Simulation summary

| Compound | Symmetry | Functional | Hf–Sb nearest-neighbor distance [Å] | Sc–Sb nearest-neighbor distance [Å] |
|---|---|---|---|---|
| Sc4HfSb5 (scandium hafnium antimonide) | Immm | r2SCAN+rVV10 | 2.90 | 2.91 |